Calculated properties

PET-OMat-S (machine-learned potential) predicts that the (001) surface of tetragonal CoCu<sub>2</sub> (I4/mmm) (16.5 Å thick) has a surface energy of 1.59 J m-2.